We ran r2SCAN on Ti6Al2P (P-62m) and found that its basal-plane ρ_e-ph at room temperature is 117.2 uOhm cm, its phonon-limited electrical resistivity ρ_c at room temperature is 15.26 uOhm cm, its total EPC strength λ is 0.253 and its average distance an electron travels between collisions at room temperature is 5.129 nm. When gold (R-3m) is calculated with r2SCAN, the basal-plane ρ_e-ph at room temperature is 3.486 uOhm cm, the phonon-limited electrical resistivity ρ_c at room temperature is 3.748 uOhm cm, the total EPC strength λ is 0.259 and the average distance an electron travels between collisions at room temperature is 24.75 nm. In experiments on Au (Fm-3m), the electron–phonon coupling constant is 0.13 (femtosecond pump-probe reflectivity). In experiments on Au (fcc, Fm-3m), the resistivity is 2.2 μΩ cm (300 K) and the resistivity is 2.2 μΩ cm (293 K). When Ru2CuAl3 (P3m1) (on the lattice of Ag2CuAl3) is calculated with PBEsol, the basal-plane ρ_e-ph at room temperature is 66.31 uOhm cm, the phonon-limited electrical resistivity ρ_c at room temperature is 338.9 uOhm cm, the total EPC strength λ is 0.927 and the average distance an electron travels between collisions at room temperature is 2.362 nm. We ran r2SCAN on MgMoPt6 (P4/mmm) and found that its basal-plane ρ_e-ph at room temperature is 24.41 uOhm cm, its phonon-limited electrical resistivity ρ_c at room temperature is 59.93 uOhm cm, its total EPC strength λ is 0.294 and its average distance an electron travels between collisions at room temperature is 5.875 nm. We ran r2SCAN on Sc2CuSi2 (P4/mbm) (on the lattice of Sc2AgSi2) and found that its basal-plane ρ_e-ph at room temperature is 46.92 uOhm cm, its phonon-limited electrical resistivity ρ_c at room temperature is 51.86 uOhm cm, its total EPC strength λ is 0.598 and its average distance an electron travels between collisions at room temperature is 3.771 nm. When Sc2TiN3 (P-3m1) (on the lattice of Sc2HfN3) is calculated with PBEsol, the basal-plane ρ_e-ph at room temperature is 29.00 uOhm cm, the phonon-limited electrical resistivity ρ_c at room temperature is 55.89 uOhm cm, the total EPC strength λ is 0.474 and the average distance an electron travels between collisions at room temperature is 4.809 nm. We ran r2SCAN on HfZr4Ga (P4/mmm) and found that its basal-plane ρ_e-ph at room temperature is 45.63 uOhm cm, its phonon-limited electrical resistivity ρ_c at room temperature is 112.1 uOhm cm, its total EPC strength λ is 0.843 and its average distance an electron travels between collisions at room temperature is 2.404 nm. We ran r2SCAN on Y3HfAl8 (P3m1) and found that its basal-plane ρ_e-ph at room temperature is 24.77 uOhm cm, its phonon-limited electrical resistivity ρ_c at room temperature is 39.82 uOhm cm, its total EPC strength λ is 0.267 and its average distance an electron travels between collisions at room temperature is 8.143 nm. We ran r2SCAN on Sr2PtZnN (P4/mmm) and found that its basal-plane ρ_e-ph at room temperature is 29.23 uOhm cm, its phonon-limited electrical resistivity ρ_c at room temperature is 8.050 uOhm cm, its total EPC strength λ is 0.399 and its average distance an electron travels between collisions at room temperature is 8.062 nm. We ran PBEsol on TaZrCGe (P-6m2) (on the lattice of HfZrCGe) and found that its basal-plane ρ_e-ph at room temperature is 39.92 uOhm cm, its phonon-limited electrical resistivity ρ_c at room temperature is 118.9 uOhm cm, its total EPC strength λ is 0.938 and its average distance an electron travels between collisions at room temperature is 2.907 nm.